Calculated properties

1. hexagonal V4AlGeC2 [P-6m2]: r2SCAN meta-GGA R at λ = 450 nm 49 %, R at λ = 550 nm 48 %, R at λ = 633 nm 48 %, R at λ = 650 nm 48 %